Simulation summary

cuprous phosphate [P-43m, #215]; r²SCAN; conventional cell volume 89.38 Å³; number of formula units Z 1
Li3VTe4 [P-43m, #215]; DFT-LDA; cell volume (8 atoms) 249.1 Å³
vaterite-type yttrium orthoborate [C2/c, #15]; r²SCAN; conventional cell volume (60 atoms) 654.0 Å³
BaCa2Sb2 [P-3m1, #164]; WC; unit cell volume (5 atoms) 188.1 Å³
HgGa4Sb4Te [R3m, #160]; HSE; cell volume (hexagonal axes) 902.3 Å³; number of atoms in the cell 30
bismuth orthotantalate [I41/amd, #141]; MACE-MPA-0 (machine-learned potential); volume of the unit cell 386.2 Å³; number of atoms in the cell 24; volume per atom 16.09 Å³
Nb4Ni5Sn5 [I-4, #82]; r²SCAN; unit-cell volume 521.6 Å³; number of formula units Z 2; volume per atom 18.63 Å³
L21 MnNi2Sb; PET-OMat-S (machine-learned potential); cell volume (Z = 4) 221.6 Å³
BaP2 [P21/c, #14]; r2SCAN+rVV10; conventional cell volume 479.3 Å³; number of formula units Z 6; volume per atom 26.63 Å³
Ca2In4S7O [R3m]; r²SCAN; volume of the conventional unit cell (hexagonal axes) 967.8 Å³; number of atoms in the cell 42
Au2ZnGa3 [Pn-3m, #224]; HSE12s; conventional cell volume (Z = 2) 226.1 Å³
beta-pyrochlore CsOs2O6; revPBE+D3; cell volume V (72 atoms) 1068 Å³; volume per atom 14.84 Å³
Rh2CuZn [Cm, #8]; r²SCAN; volume of the unit cell 105.3 Å³; number of atoms in the cell 8
Ba2ScAlPo5 [Cmc21, #36]; r²SCAN; volume of the conventional unit cell (36 atoms) 1357 Å³; volume per atom 37.69 Å³
PtAl [P3m1, #156]; rSCAN; volume of the conventional unit cell (Z = 3) 91.41 Å³
Ta3MoC4 [Pmmm, #47]; r2SCAN+SOC; volume of the unit cell (Z = 1) 87.42 Å³; volume per atom 10.93 Å³